- α-strontium metasilicate in C2/c, electrons in the conduction band: HSE06 + spin-orbit coupling thermopower S with 1e+18 carriers/cm³ at 600 K -485 μV/K, thermopower S with 1e+19 carriers/cm³ at 600 K -290 μV/K, thermopower S with 1e+20 carriers/cm³ at 600 K -118 μV/K
- AsAu3S3 in R3c, hole-type charge carriers: HSE06 + spin-orbit coupling thermopower S with 1e+18 carriers/cm³ at 600 K 652 μV/K, thermopower S with 1e+19 carriers/cm³ at 600 K 454 μV/K, thermopower S with 1e+20 carriers/cm³ at 600 K 266 μV/K, thermopower S with 1e+21 carriers/cm³ at 600 K 124 μV/K